{"compound": "monoclinic In5P3Te3", "space_group": "Cm", "method": "r2SCAN", "E_form [eV per atom]": -0.39}